crystal, symmetry, theory, mean atomic volume [Å3/atom]
YRhPtZn, F-43m, r2SCAN, 17.0
ZrNb4, C2/m, r2SCAN, 18.9